DFT results

compound, space group, method, result
Cd3NiCr8S16, "P6_3mc, No. 186", DFT-r2SCAN, volume of the unit cell (Z = 2) 1049 Å³
Fe2Sn, Pnma, DFT-r2SCAN, volume of the unit cell (12 atoms) 180.0 Å³
Sc2MoO6, Pc, DFT-r2SCAN, volume of the unit cell 202.5 Å³; number of atoms in the cell 18
Rb2K2SnBi2, R-3m, DFT-PBEsol, volume of the unit cell (hexagonal axes) 1033 Å³; number of atoms in the cell 21